First-principles data

AuGa-based alloy with site fractions of 4/12 Pt on the Au sublattice and 6/12 Pb on the Ga sublattice
functional: r2SCAN
remark: it fails the test of stability
relative formation volume: -0.750 %
formation enthalpy: -0.260 eV/atom
formation energy relative to competing phases: 0.050 eV/atom

Co60Fe21Nb12Ta7 amorphous alloy
functional: r2SCAN
remark: a learned potential made the glass
vibrational entropy (300 K): 3.79 k_B per atom
zero-point vibrational energy: 34.0 meV/atom